r²SCAN predicts that LuNiGe2 [Immm] has a compression modulus of 117 GPa. r²SCAN gives Sr2ZnGe2O7 melilite a compression modulus of 86 GPa. r²SCAN predicts that MgRu6Ga5 [Immm] has a compression modulus of 196 GPa. r²SCAN predicts that tetragonal CaZr(PO4)2 [I-4m2, No. 119] has a compression modulus of 160 GPa. r²SCAN predicts that orthorhombic ZrNiRhIr [Pmmm, No. 47] has a compression modulus of 224 GPa. r²SCAN gives triclinic Mg4ZrN4 [P-1, No. 2] a compression modulus of 113 GPa. r²SCAN gives monoclinic SrNb4O8 [Cm, No. 8] a compression modulus of 167 GPa. r²SCAN gives NbPd6Te [P4/mmm] a compression modulus of 156 GPa. SevenNet-l3i5 (machine-learned potential) gives rhombohedral Ca2In3MnS8 [R-3m, No. 166] a compression modulus of 56 GPa. HSE predicts that Al3GaTe4 [Pm-3m] has a compression modulus of 56 GPa. PET-OMat-S (machine-learned potential) gives tetragonal ZrScTi2Ni8Ga4 [I4/mmm, No. 139] a compression modulus of 152 GPa. r2SCAN+U gives MnVO3 [Cc] a compression modulus of 157 GPa. Stillinger-Weber (force field) predicts that Cd6ZnS7 [R3m] has a compression modulus of 66 GPa. r2SCAN+U gives Mn5In3O12 [P1] a compression modulus of 174 GPa. r²SCAN predicts that rhombohedral Cs6Ba2CaI12 [R-3, No. 148] has a compression modulus of 10 GPa. r²SCAN gives orthorhombic Mn2NiPd6 [Fmmm, No. 69] a compression modulus of 159 GPa. r2SCAN+rVV10 predicts that chalcopyrite AgAlTe2 has a compression modulus of 50 GPa. PET-MAD-S 1.6 (machine-learned potential) gives YTaIr2Sb2 [Pmn21] a compression modulus of 124 GPa. r²SCAN predicts that monoclinic Sr3(SeO3)2Cl2 [C2, No. 5] has a compression modulus of 37 GPa. HSE gives Ca2Rh3In [R-3m] a compression modulus of 107 GPa. GGA-PBEsol gives hexagonal MgMo3N4 [P6_3mc, No. 186] a compression modulus of 292 GPa. MACE-MPA-0 (machine-learned potential) predicts that trigonal Sc3Pd2Cu [P-3m1, No. 164] (on the lattice of Sc3Au2Cu) has a compression modulus of 70 GPa. r²SCAN predicts that monoclinic NaPr2IrO6 [P2_1/c, No. 14] has a compression modulus of 123 GPa. As measured, NiAl (Pm-3m) has a bulk modulus of 166 GPa. PBEsol, Reuss's bound at 300 K, on the crystal relaxed again in that gives beta-NiAl a compression modulus of 165 GPa.